With PET-OMat-S (machine-learned potential), we obtain for BaNiS2 (P4/nmm) a cell volume (Z = 2) of 175.9 Å³.
With SevenNet-l3i5 (machine-learned potential), we obtain for Pd4Ag3Au (R-3m) a cell volume (hexagonal axes, 24 atoms) of 398.7 Å³.
Calculations on tetragonal niobium oxyphosphate (No. 129) with GGA-PBEsol yield a cell volume of 168.6 Å³, a number of atoms in the cell of 14 and a volume per atom of 12.04 Å³.
With GGA-PBEsol, we obtain for tetragonal hafnium aluminum phosphide (Hf₄AlP) (No. 97) a cell volume of 220.1 Å³, a number of formula units Z of 2 and a volume per atom of 18.34 Å³.